Calculated properties

At the GGA-PBEsol level, tetragonal ordered AlP₀.₈As₀.₂ (#119) shows a lowest ω_opt(Γ) (< 0 if imaginary) of 84.12 cm^-1, a relative permittivity εr (electronic contribution, averaged over directions) of 8.558, an orientation-averaged linear thermal expansion coefficient αL(300 K) of 2.501 ×10⁻⁶ K⁻¹, an average Grüneisen parameter at 300 K of 0.379, a Cp (300 K) of 41.90 J/(mol K) and an absolute entropy at 298.15 K of 46.54 J/(mol K).